Computed values

With r2SCAN+rVV10, we obtain for Sn2BaS5 in Pccn a √⟨u²⟩ per Cartesian component for Ba at 298 K of 0.116 Å, a √⟨u²⟩ per Cartesian component for Sn at 298 K of 0.103 Å and a √⟨u²⟩ per Cartesian component for S at 298 K of 0.111 Å.
Calculations on Cd2GeSe4 in I-42m (+0.8% equibiaxial strain in (001)) with r²SCAN yield a frequency of the lowest Γ-point optical mode (negative values denote imaginary frequencies) of 51.08 1/cm, a mean electronic dielectric constant ε_∞ of 6.117 and an orientationally averaged refractive index in the long-wavelength limit of 2.473.
With r2SCAN+rVV10, we obtain for KNb2Cl11 in P-1 an energy above the ground-state hull of 1 meV per atom, an E_coh of 3.77 eV atom⁻¹ and a mass density of 2.76 g cm⁻³.
With r2SCAN+U, we obtain for PaMnCd2O6 in P-1 a volume per atom of 13.3 A^3/atom.
Calculations on the rhombohedral Ga2O3(01-12)/YTaO4(001) interface with r2SCAN+rVV10 yield a work of separation of 2.65 J/m2, a shortest interatomic distance across the interface of 1.83 Å and an interfacial dipole of -1.06 eV.
With r²SCAN, we obtain for the (110) surface of Pt8Al21 in I41/a (ending in Al (out of 3 Al) over Al, PtAl and Al) an E_vac − E_F of 4.32 eV.
With r2SCAN + spin-orbit coupling, we obtain for AuSrBaSb in F-43m (remark: The undoped crystal's own electrons and holes change the coefficient by 10 μV/K or more up to 10¹⁹ per cm³ at 900 K, and the second set's often at heavier doping and lower temperature too. Those values hang on the gap, and on giving electrons and holes the same relaxation time. r2SCAN usually makes a gap too narrow. HSE06 gives these bands a gap of 0.85 eV) a S_undoped(600 K) with DOS scattering of -251 μV K⁻¹ and a S_undoped(900 K) with DOS scattering of -119 μV K⁻¹.
With r²SCAN, we obtain for ZrGeTe3 in Pnma a G of 10 GPa and an elastic modulus of 25 GPa.
Calculations on a neutral As vacancy (site 4 of 4) in Ga2AlBAs4 in Cm (48-atom cell, from the pure elements) with MACE-MPA-0 (machine-learned potential) yield an energy of formation of 2.57 eV.
Calculations on Ca2SrBaP2O in I4mm (under uniaxial strain of +1% in the [001] direction) with HSE06 (remark: doubtful: two programs disagree under PBEsol) yield a largest P–ligand distance in the first coordination shell of 3.418 Å.
Calculations on Zn4P6S18 in C2/m with r2SCAN+rVV10 shifted to the HSE06 gap yield a direct absorption onset at α = 1 μm⁻¹ of 3.17 eV, a theoretical offset of the absorption onset above the band gap of 0.40 eV, a direct absorption onset at α = 10 μm⁻¹ of 3.97 eV, a linear absorption coefficient (direct transitions, 589 nm) of 0.00 per μm and an ideal solar cell efficiency for a 0.5 μm thick absorber with direct absorption only of 3.0 %.
With r²SCAN, we obtain for Hf2ON2 in P1 a mass density of 10.49 g cm⁻³, a ΔE vs. competing phases of -3 meV per atom and an E_coh of 7.50 eV atom⁻¹.
Calculations on SnCoAg2 in P63/mmc with MACE-MPA-0 (machine-learned potential) yield an arithmetic mean of the Voigt and Reuss shear moduli of 27.36 GPa, a Young's modulus (Voigt–Reuss–Hill average) of 74.29 GPa, a second-order elastic constant C11 of 144.2 GPa, a second-order elastic constant C12 of 94.40 GPa, a second-order elastic constant C13 of 54.20 GPa and a second-order elastic constant C33 of 111.1 GPa.
Calculations on LiNaTe in Pnma with r2SCAN+rVV10 yield a √⟨u²⟩ per Cartesian component for Na at 0 K of 0.076 Å, a √⟨u²⟩ per Cartesian component for Li at 0 K of 0.095 Å and a √⟨u²⟩ per Cartesian component for Te at 0 K of 0.043 Å.
With r²SCAN, we obtain for CuBa2PO in P21/m (at T = 300 K) a 50% thermal conductivity accumulation frequency at 100 nm grain size of 46 1/cm and a 90% thermal conductivity accumulation frequency at 100 nm grain size of 114 1/cm.
Calculations on NbTa3C in C2/m with r²SCAN yield a real part of the dielectric function at 633 nm of -1.0 and an Im(ε) at 633 nm of 23.
With GGA-PBEsol, we obtain for YSO in Cmce a formation energy of -2.73 eV atom⁻¹.
With GGA-PBEsol, we obtain for ordered MgSe0.125S0.125Te0.75 in Pm (under uniaxial strain of +2% in the [010] direction) a frequency of the lowest Γ-point optical mode (negative values denote imaginary frequencies) of 39.94 1/cm.
Calculations on Ru3HfSc2 in P4/mmm with r²SCAN yield a Sc 3d projected DOS at the Fermi level (states/eV per Sc atom) of 0.36, a Hf 5d projected DOS at the Fermi level (states/eV per Hf atom) of 0.42 and a Ru 4d projected DOS at the Fermi level (states/eV per Ru atom) of 0.41.
With HISS, we obtain for the RuY2Ca (110) surface in P4/mmm (film 4.8 angstroms in thickness) an electronic density of states near the Fermi level (within about 0.2 eV) of 0.861 states/eV per atom.
Calculations on Co2Ru2Ir5 in P-1 with r²SCAN yield a relative change in magnetic moment per unit volumetric strain, (dM/M)/(dV/V) of 2.03 and an incompressibility K of 313 GPa.
Calculations on NpSc2O6 in P42/mnm with r2SCAN+U yield a magnetic moment of 0.00 μ_B/atom.
Calculations on Ni2BaSb2 in C2/m with r2SCAN+rVV10 yield a G of 29 GPa and an elastic modulus of 74 GPa.
Calculations on ordered Hf0.5Zr0.5Se0.5S2.5 in Pm with HSE06 + spin-orbit coupling yield a S_undoped(900 K) with DOS scattering of -497 μV K⁻¹.
Calculations on IrTiLi4O6 in C2 with r²SCAN yield a volume per atom of 8.8 A^3/atom.
Calculations on Mg3Sb2(10-11) contacted by AlB2-type YSi2(11-20) with r2SCAN+rVV10 with HSE06 band edges (remark: this method failed a lab check: a barrier's change between two metals on one substrate) yield a φ_Bn of 0.37 eV and a φ_Bp of 0.14 eV.
Calculations on mobile holes (h⁺) in tetragonal PtS with r2SCAN + spin-orbit coupling (remark: The undoped crystal's own electrons and holes change the coefficient by 10 μV/K or more up to 10¹⁸ per cm³ at 600 K and up to 10¹⁹ at 900 K, and the second set's often at heavier doping and lower temperature too. Those values, of which some even have their sign reversed, hang on the gap, and on giving electrons and holes the same relaxation time. r2SCAN usually makes a gap too narrow. HSE06 gives these bands a gap of 1.48 eV) yield a maximum power factor divided by relaxation time at room temperature of 16 ×10¹⁰ W/(m K² s), a maximum power factor divided by relaxation time at 600 K of 49 ×10¹⁰ W/(m K² s) and a maximum power factor divided by relaxation time at 900 K of 84 ×10¹⁰ W/(m K² s).
With r2SCAN+rVV10 with HSE06 band edges, we obtain for antisite Ag on the Ba sublattice (AgBa) in SnAg2BaSe4 in I222 (growth conditions giving the lowest defect formation energy) a defect formation energy E^f for a mid-gap Fermi level of -0.01 eV.
Calculations on ThNI in Pmmn with HSE06 yield a theoretical band-gap energy of 3.78 eV.
With r²SCAN, we obtain for Co2Fe13 in C2/m a volume per atom of 11.6 A^3/atom.
Calculations on alpha-Mg3Sb2 with HSE06 + spin-orbit coupling yield a relaxation-time-normalized electrical conductivity of the undoped crystal at room temperature of 0.00021 ×10¹⁸ per Ω m s, a relaxation-time-normalized electrical conductivity of the undoped crystal at 600 K of 0.066 ×10¹⁸ per Ω m s and a relaxation-time-normalized electrical conductivity of the undoped crystal at 900 K of 0.58 ×10¹⁸ per Ω m s.
Calculations on BiGe2Te4 in C2/m with r2SCAN+rVV10 yield an elongation of the equilibrium morphology of 1.15, a flatness of the equilibrium crystal shape of 1.234, a Wulff area ratio A_{hkl}/A_total for the dominant form of 28 %, an average surface energy of the equilibrium crystal shape of 0.30 J/m2, a formation energy of a 5 nm nanoparticle of 0.034 eV atom⁻¹ and a sphericity of the Wulff shape of 0.91.